Calculated properties

rhombohedral Ho₃Pt₄ [R3̄, rhombohedral] by r2SCAN → L* 79, redness (a*) -2, b* value 5, CIELAB chroma C* 6
tetragonal HfNiPtCu [I4̄m2, tetragonal] by r2SCAN → L* 78, redness (a*) -1, b* value 0.00, CIELAB chroma C* 1
tetragonal MgNi₄P₂ [P4₂/mnm, tetragonal] by r2SCAN → L* 78, redness (a*) 0.00, b* value 12, CIELAB chroma C* 12
Sr2NiRhIn4 [Amm2] by r2SCAN → L* 74, redness (a*) 6, b* value 1, CIELAB chroma C* 6
tetragonal Fe₂Co [I4/mmm, tetragonal] by r2SCAN → L* 77, redness (a*) 1, b* value 1, CIELAB chroma C* 2
orthorhombic Zr₂IrPt [Amm2, orthorhombic] by r2SCAN → L* 77, redness (a*) 0.00, b* value 1, CIELAB chroma C* 1
Zr3Ni2RhGa3 [P-62m] by r2SCAN → L* 79, redness (a*) -5, b* value 2, CIELAB chroma C* 5
La8IrGa2 [C2/m] by r2SCAN → L* 83, redness (a*) -1, b* value 2, CIELAB chroma C* 2
BaSrPd2As2 [P-3m1] by r2SCAN+rVV10 → L* 68, redness (a*) 11, b* value -6, CIELAB chroma C* 13
monoclinic TiTeSe [C2/m, monoclinic] by r2SCAN+rVV10 → L* 64, redness (a*) 5, b* value 0.00, CIELAB chroma C* 5
trigonal Zr₂O [P3̄1m, trigonal] by r2SCAN → L* 76, redness (a*) -1, b* value 2, CIELAB chroma C* 2
TiTaMoRu [P4mm] by r2SCAN → L* 82, redness (a*) 0.00, b* value 4, CIELAB chroma C* 4
orthorhombic Ti₂NbV₂B₆ [Cmmm, orthorhombic] by r2SCAN → L* 77, redness (a*) 0.00, b* value 4, CIELAB chroma C* 4
monoclinic Pd₂Pt₂Cu₃ [C2/m, monoclinic] by r2SCAN → L* 85, redness (a*) 0.00, b* value 4, CIELAB chroma C* 4
monoclinic SrAu₄ [C2/m, monoclinic] by r2SCAN → L* 79, redness (a*) 1, b* value 4, CIELAB chroma C* 4
tetragonal Sc₁₀C₃Bi₄ [I4/mmm, tetragonal] by r2SCAN → L* 64, redness (a*) 1, b* value -5, CIELAB chroma C* 5